Calculated properties

Fe4NiPt3 in No. 12 / DFT (r2SCAN) / calculated band gap 0.0 eV
Ga2Se2S in Cm / MACE-MPA-0+D3(BJ) (machine-learned potential) / bulk modulus 39 GPa
S2Zr in No. 186, +0.5% (0001) biaxial strain / r²SCAN+rVV10 / electron effective mass 0.73 electron masses
ordered RhCd0.5Hg1.5 in No. 65 / DFT (PBEsol) / elastic Debye temperature 221.2 K
Mg2N3Pa in No. 71 / r²SCAN shifted to the HSE06 gap / onset of direct absorption at 1 per μm 3.31 eV / calculated onset above band gap 0.21 eV / onset of direct absorption at 10 per μm 3.92 eV / direct absorption at 589 nm 0.00 per μm / efficiency of an ideal solar cell 0.5 μm thick by direct absorption 2.2 %
La2O2Se in No. 139 / DFT (r2SCAN) / bulk over shear modulus 2.68 / longitudinal sound speed 4.24 km/s / transverse sound speed 2.12 km/s / mean sound speed 2.37 km/s / Debye temperature 257 K / minimum lattice thermal conductivity 0.63 W/(m K)
Ca3Mn4NaTe8 in No. 164 / DFT (r2SCAN) / volume 28 Å³ per atom
AlBe3Co4 in No. 229, (1 0 0) surface plane, NM calculation / DFT (r2SCAN) / surface energy 2.7 J/m²